First-principles data

Crystal, Space group, Theory, Result
Tl2Pu2HfSe6, C2/m, r2SCAN+rVV10 shifted to the HSE06 gap, calculated excess of the optical onset over the energy gap 0.71 eV; 589 nm absorption coefficient due to k-conserving transitions 0.15 per μm; ideal solar cell efficiency for a 0.5 μm thick absorber with direct absorption only 11.3 %
triclinic AgF6H3, "P-1, No. 2", r2SCAN+rVV10 shifted to the HSE06 gap, calculated excess of the optical onset over the energy gap 0.02 eV; photon energy at which the direct absorption coefficient reaches 10 μm⁻¹ 2.77 eV; 589 nm absorption coefficient due to k-conserving transitions 0.00 per μm; ideal solar cell efficiency for a 0.5 μm thick absorber with direct absorption only 15.7 %
tetragonal As4BeGe2Zn, "I-42m, No. 121", r2SCAN shifted to the HSE06 gap, calculated excess of the optical onset over the energy gap 0.34 eV; photon energy at which the direct absorption coefficient reaches 10 μm⁻¹ 1.91 eV; 589 nm absorption coefficient due to k-conserving transitions 15 per μm; ideal solar cell efficiency for a 0.5 μm thick absorber with direct absorption only 10.2 %
triclinic C8H9Cl2NO4, "P-1, No. 2", r2SCAN+rVV10 shifted to the HSE06 gap, calculated excess of the optical onset over the energy gap 0.02 eV; photon energy at which the direct absorption coefficient reaches 10 μm⁻¹ 2.44 eV; 589 nm absorption coefficient due to k-conserving transitions 0.00 per μm; ideal solar cell efficiency for a 0.5 μm thick absorber with direct absorption only 12.7 %
monoclinic Cl5FeMn, "C2/c, No. 15", r2SCAN+U+rVV10 shifted to the HSE06 gap, calculated excess of the optical onset over the energy gap 0.12 eV; photon energy at which the direct absorption coefficient reaches 10 μm⁻¹ 2.84 eV; 589 nm absorption coefficient due to k-conserving transitions 4.1 per μm; ideal solar cell efficiency for a 0.5 μm thick absorber with direct absorption only 21.9 %
RbEuZrF7, Cmcm, r2SCAN shifted to the HSE06 gap, calculated excess of the optical onset over the energy gap 0.03 eV; photon energy at which the direct absorption coefficient reaches 10 μm⁻¹ 2.61 eV; 589 nm absorption coefficient due to k-conserving transitions 0.00 per μm; ideal solar cell efficiency for a 0.5 μm thick absorber with direct absorption only 8.7 %
monoclinic FeI6U, "C2/m, No. 12", r2SCAN+U+rVV10 shifted to the HSE06 gap, calculated excess of the optical onset over the energy gap 0.16 eV; photon energy at which the direct absorption coefficient reaches 10 μm⁻¹ 3.83 eV; 589 nm absorption coefficient due to k-conserving transitions 0.00 per μm; ideal solar cell efficiency for a 0.5 μm thick absorber with direct absorption only 5.9 %
Ni2Mn3Sb(PO4)6, P1, r2SCAN+U shifted to the HSE06 gap, calculated excess of the optical onset over the energy gap 0.20 eV; photon energy at which the direct absorption coefficient reaches 10 μm⁻¹ 3.23 eV; 589 nm absorption coefficient due to k-conserving transitions 0.00 per μm; ideal solar cell efficiency for a 0.5 μm thick absorber with direct absorption only 6.0 %